Simulation summary

According to HSE06, Na$_2$SrMnI$_6$ [R3] has a calculated band gap of 4.43 eV.
At the HSE06+SOC level, positive charge carriers (holes) in AgHg$_2$AlTe$_4$ [I-42m] shows a Seebeck coefficient at 600 K (doping 1e+18 per cm³) of 563 μV/K, a Seebeck coefficient at 600 K (doping 1e+19 per cm³) of 367 μV/K, a Seebeck coefficient at 600 K (doping 1e+20 per cm³) of 182 μV/K and a Seebeck coefficient at 600 K (doping 1e+21 per cm³) of 63 μV/K.
At the r2SCAN level, NbCo$_4$Ga$_3$ [R-3m] shows a mean interband ε2 from 800 to 2500 nm of 23.
At the r2SCAN level, wurtzite-derived manganese germanium nitride shows a mean phonon frequency (Mn) of 195 cm-1, a mean phonon frequency (Ge) of 273 cm-1 and a mean phonon frequency (N) of 567 cm-1.
According to HSE06, N$_{O}$ in magnesium metasilicate ilmenite has a transition level above valence band (+3/+2) of 0.68 eV, a transition level below conduction band (+3/+2) of 7.46 eV, a transition level above valence band (+2/0) of 1.67 eV, a transition level below conduction band (+2/0) of 6.47 eV, a transition level above valence band (0/-1) of 3.19 eV and a transition level below conduction band (0/-1) of 4.95 eV.
According to r2SCAN+rVV10, Ba3ScP3 [Pnma] has a hole mass (along b) of 2.3 m_e, a hole mass (along c) of 3.0 m_e and a hole mass (along a) of 3.2 m_e.
At the PBEsol level, HfNb$_2$RuN$_4$ [P3m1] shows a lowest optical phonon at the zone centre (negative if imaginary) of -156.8 cm⁻¹.
According to r2SCAN, Ti$_9$SnO$_{20}$ [C2/m] (remark: without LO-TO splitting) has a top optical phonon of 808 cm⁻¹.
At the r2SCAN+rVV10 level, PtSnO4 [C2/m] shows a field gradient Vzz (Sn) of 16.4 ×10²¹ V/m² and a field gradient's asymmetry (Sn) of 0.17.
At the r2SCAN level, Ba$_2$Ag$_2$CuMgF$_{14}$ [C2/c] shows an elastic constant (C11) of 85.8 GPa, an elastic constant (C12) of 51.4 GPa, an elastic constant (C13) of 38.1 GPa, an elastic constant (C22) of 109 GPa, an elastic constant (C23) of 52.5 GPa and an elastic constant (C33) of 99.4 GPa.
At the r2SCAN level, Ba$_3$YRhO$_6$ [R-3c] (300 K) shows a lattice thermal conductivity of 6.0 W/(m K), an isotopically pure lattice thermal conductivity of 6.0 W/(m K), a lattice thermal conductivity in 100 nm grains of 4.1 W/(m K), a lattice thermal diffusivity of 2.7 mm²/s, an isochoric heat capacity of 2.19 MJ/(m³ K) and a heat capacity weighted anharmonic linewidth percent of frequency of 1.7.
At the HSE06 level, vanadium replacing Y in YBi(PO$_4$)$_2$ [I-4m2] (remark: further charges may be stable) shows a transition level above valence band (+1/0) of 0.70 eV, a transition level below conduction band (+1/0) of 5.54 eV, a transition level above valence band (0/-1) of 2.77 eV, a transition level below conduction band (0/-1) of 3.47 eV, a transition level above valence band (-1/-4) of 5.62 eV and a transition level below conduction band (-1/-4) of 0.63 eV.